Task: estimate the r2SCAN+rVV10 result for the (100) surface of HgZnTe2 (P-4m2) (ending in half a plane of ZnTe over HgTe).
Answer: surface energy 0.4 J m-2

Q: What does r2SCAN+U give for MgMnP₂O₇ (P-1, no. 2)?
A: The maximum spin moment within an atomic sphere is 4.22 μB.

Task: estimate the DFT (r2SCAN) result for FeCo₃ (P4/mmm, no. 123).
Answer: Bader partial charge averaged over Fe sites 0.18 e and Bader partial charge averaged over Co sites -0.06 e

Q: What does hybrid DFT (HSE06) give for ScRh₂Ni (P4/mmm, no. 123) (lattice fixed to that of ScRh₂Pt)?
A: The theoretical bandgap energy is 0.0 eV.

Q: What does hybrid DFT (HSE06) give for KV₄O₈ (C2/m, no. 12)?
A: The theoretical bandgap energy is 1.3 eV.

Task: estimate the r2SCAN+U result for SrIn₂UBr₈ (P-1, no. 2).
Answer: energy above the ground-state hull 69 meV per atom and mass per unit volume 4.24 g/cm³

Q: What does DFT (r2SCAN) give for La₂RuC₄ (Ibam, no. 72)?
A: The La-site V_zz is -6.07 ×10²¹ V/m², the La quadrupolar asymmetry parameter η_Q is 0.49, the abs(C_Q) for La is 30.2 MHz, the max. NQR freq. (La) is 6.32 MHz, the Ru-site V_zz is 9.95 ×10²¹ V/m² and the Ru quadrupolar asymmetry parameter η_Q is 0.50.

Task: estimate the DFT (r2SCAN) result for HfTiSnC (P-6m2, no. 187).
Answer: N(E_F) 0.41 per eV per atom

Task: estimate the DFT-PBEsol result for SrPtSeO₆ (P312, no. 149).
Answer: K_0 113 GPa

Task: estimate the DFT (r2SCAN) result for MgIr3(SO4)6 (R3).
Answer: cohesion energy calculated with SO coupling 4.44 eV per atom

Q: What does hybrid DFT (HSE06) give for K₃Cu₂InF₉ (C2/m, no. 12)?
A: The theoretical bandgap E_g for a single spin orientation is 3.48 eV.

Q: What does DFT (r2SCAN) give for Ac2Be2SiO7 (P-421m)?
A: The energy above the ground-state hull is 28 meV per atom, the atomisation energy per atom is 6.63 eV per atom, the mass per unit volume is 6.72 g/cm³ and the formation energy E_f calculated with spin–orbit coupling (SOC) is -3.357 eV per atom.

Task: estimate the HSE06+SOC result for the interface of InAlP (In fraction 0.25) with Hg₀.₁₂₅Zn₀.₅Cd₀.₃₇₅S, strained to Ge (110) (remark: this method failed a lab check: barrier for electrons).
Answer: conduction band offset (Hg₀.₁₂₅Zn₀.₅Cd₀.₃₇₅S relative to In₀.₂₅Al₀.₇₅P) -0.597 eV

Q: What does RPBE give for orthorhombic α-copper(I) thiocyanate?
A: The formation energy from the elements is 0.2 eV per atom.

Q: What does DFT (r2SCAN) give for GaCr₅S₈ (Cm, no. 8)?
A: The mass per unit volume is 3.80 g/cm³.

Q: What does DFT (r2SCAN) give for iridium-193 Mössbauer spectra of Sc₅Ir₄Pd (P4/mmm, no. 123)?
A: The mean isomer shift δ with respect to metallic iridium is 1.28 mm/s.

Q: What does DFT (r2SCAN) give for Fe2Rh2Pt5 (Fmmm)?
A: The Fe 3d orbital occupancy per atom is 6.4, the centre of gravity of the occupied Fe 3d states with respect to the Fermi energy is -3.88 eV, the Rh 4d orbital occupancy per atom is 8.3, the centre of gravity of the occupied Rh 4d states with respect to the Fermi energy is -2.56 eV, the Pt 5d orbital occupancy per atom is 9.0 and the centre of gravity of the occupied Pt 5d states with respect to the Fermi energy is -3.62 eV.

Task: estimate the DFT (r2SCAN) result for WC-type chromium monocarbide.
Answer: ρλ figure of merit along the worst transport axis 15.4 ×10⁻¹⁶ Ω m²

Q: What does PET-MAD-S 1.6+D3(BJ) (machine-learned potential) give for cesium tetraiodozincate (Cs₂ZnI₄) (P2₁/m, no. 11) (remark: without LO-TO splitting)?
A: The highest optical phonon frequency at Γ is 191 cm-1.

Q: What does r2SCAN+rVV10 give for SrAu2GeSe4 (I222)?
A: The energy above the ground-state hull is 33 meV per atom, the atomisation energy per atom is 3.76 eV per atom, the mass per unit volume is 6.84 g/cm³ and the formation energy E_f calculated with spin–orbit coupling (SOC) is -0.695 eV per atom.

Q: What does DFT (r2SCAN) give for Ga2SeS2 (Imm2) (at 300 K)?
A: The lattice thermal conductivity along the a axis within a single 100 nm grain is 11 W m⁻¹ K⁻¹, the κ_L along b in a single 100 nm grain is 4.2 W m⁻¹ K⁻¹ and the lattice contribution to the thermal conductivity along c within one grain of size 100 nm is 3.2 W m⁻¹ K⁻¹.

Task: estimate the DFT (r2SCAN) result for BaRuAsF (P4/nmm, no. 129).
Answer: V/N 21 Å3/atom

Task: estimate the hybrid DFT (HSE06) result for Mg hopping between interstitial positions in ordered Si₀.₅Ge₀.₅ (ordered zinc-blende, charge state +2).
Answer: migration energy barrier for 3D percolation 0.94 eV

Task: estimate the DFT (r2SCAN) result for La2Rh5B4 (Fmmm).
Answer: K_0 186 GPa